Calculated properties

[DFT (PBE)] Cu2MnGeS4 in No. 31: unit cell volume = 310.2 Å³, number of formula units Z = 2
[r²SCAN+SOC] Sr2Mo4Si3GeC2 in No. 107: unit cell volume = 401.1 Å³, number of formula units Z = 2
[r²SCAN+rVV10] Rb2HfSe3 in No. 15: unit cell volume = 804.5 Å³, number of formula units Z = 4, volume per atom = 33.52 Å³
[PBE+U] Mg2BiVO6 in No. 63: unit cell volume (Z = 4) = 554.4 Å³
[HSE06 hybrid DFT] NiAgRuCu2Al5 in No. 8: unit cell volume = 290.3 Å³, number of atoms in the cell = 20, volume per atom = 14.51 Å³
[MACE-MPA-0 (machine-learned potential)] zinc blende GaP: unit cell volume (8 atoms) = 167.1 Å³
[r2SCAN meta-GGA] MnCr2VTe4 in No. 2: unit cell volume (8 atoms) = 191.6 Å³, volume per atom = 23.95 Å³
[PET-MAD-S 1.6 (machine-learned potential)] zinc-blende ZnSe in F-43m: unit cell volume = 181.9 Å³, number of atoms in the cell = 8